formula, symmetry, method, result
Al2ZnAgCa, Imm2, PET-MAD-S 1.6 (machine-learned potential), volume of the conventional unit cell 198.7 Å³; number of atoms in the cell 10; volume per atom 19.87 Å³
CuPdBaSb2, P4/nmm, DFT (PBEsol), unit cell volume (Z = 2) 232.9 Å³
Cu3InB2O6, R-3, r2SCAN meta-GGA, "conventional cell volume (hexagonal axes, 36 atoms) 382.7 Å³"
OsAgCsO4, I-4, DFT (PBEsol), volume of the unit cell (Z = 2) 312.2 Å³; volume per atom 22.30 Å³